With r2SCAN meta-GGA, we obtain for LaNi2BiAs (P4/nmm) a conventional cell volume of 195.6 Å³ and a number of formula units Z of 2. Calculations on SrSn5Te6 (C2/m) with r2SCAN meta-GGA yield a unit cell volume (Z = 2) of 803.3 Å³. With HSE06 hybrid DFT, we obtain for Ba4PdP (P2/m) a cell volume V (6 atoms) of 296.5 Å³. With r2SCAN meta-GGA, we obtain for HfPt8 (I4/mmm) a volume of the unit cell (18 atoms) of 281.7 Å³ and a volume per atom of 15.65 Å³. With r2SCAN meta-GGA, we obtain for Eu4Be3Ge3F2 (R3m) a unit cell volume (hexagonal axes) of 690.8 Å³, a number of atoms in the cell of 36 and a volume per atom of 19.19 Å³. With SevenNet-0 (machine-learned potential), we obtain for Na2SiSeO6 (R3) a volume of the conventional unit cell (hexagonal axes, Z = 3) of 331.0 Å³. Calculations on CsK2Co3Se6 (C2/m) with GGA-PBEsol yield a volume of the unit cell (Z = 2) of 512.2 Å³ and a volume per atom of 21.34 Å³. With GGA-PBE, we obtain for K2ReF6 (potassium hexafluororhenate(IV)) (P-3m1) a volume of the conventional unit cell of 146.2 Å³ and a number of formula units Z of 1. Calculations on chalcopyrite silver gallium telluride with r²SCAN+rVV10 yield a unit cell volume of 483.4 Å³ and a number of formula units Z of 4. Calculations on Co2AgAl3 (Cm) with SevenNet-0 (machine-learned potential) yield a unit-cell volume (12 atoms) of 163.5 Å³. With HSE06 hybrid DFT, we obtain for Tl3NbSe4 (I-43m) a unit-cell volume (Z = 2) of 512.4 Å³ and a volume per atom of 32.03 Å³. With PET-OMAD-S (machine-learned potential), we obtain for Hf2ZrTiO8 (I-42m) a unit cell volume of 258.2 Å³ and a number of formula units Z of 2.